Simulation summary

Ba3Sc2Bi4 (C2/m); PBEsol (remark: doubtful: the gap is so narrow that the bands may be inverted); average electron effective mass: 0.74 m0
cesium tin antimonide Cs2SnSb2 (Ibam); r2SCAN; direction-averaged hole mass m_h (harmonic mean): 0.848 m0